Simulation summary

r²SCAN+rVV10 run on CuPd(110) on top of β-gallia-type Ga2O3(100) finished: interfacial distance = 2.30 angstrom
LDA run on trigonal Ga7AlS8 [P3m1, no. 156], (0001)-plane biaxial strain: +2% finished: calculated min. direct gap = 1.197 eV